{"formula": "Zr4NiIn", "sg": "P4/mcc", "case": "at 6 GPa", "xc": "PBEsol+DMFT", "largest lasting moment of a d shell in the paramagnet [μB]": 0.032, "largest instantaneous moment of a d shell [μB]": 1.055, "mass enhancement of the quasiparticles": 1.019}
{"formula": "Ga6AlAsSb6", "sg": "R3m", "case": "at 2 GPa", "xc": "r²SCAN", "calculated band gap [eV]": 0.00}
{"formula": "NaInSnS4", "sg": "I-4", "xc": "r2SCAN+rVV10", "energy above hull [meV/atom]": 81, "cohesive energy [eV/atom]": 3.58, "density [g/cm³]": 3.47, "formation energy with spin-orbit coupling [eV/atom]": -0.787, "experimental value": "NaInSnS4 (hexagonal): density = 3.102 g/cm³ (calculated from X-ray cell)"}
{"formula": "alpha-PtO2", "sg": "P-3m1", "xc": "r2SCAN+rVV10", "formation energy [eV/atom]": -0.60, "experimental value": "PtO2 (phase not stated): formation enthalpy = -134 kJ/mol (298 K)"}